When Pb3MgS4 (Pmn21) is calculated with PBEsol, the hole eff. mass (directional harmonic avg.) is 0.153 m_0. When the (310) facet of Y4BiMgSe4 (I4/m, No. 87) is calculated with r2SCAN+rVV10, the surface formation energy is 0.7 J m⁻².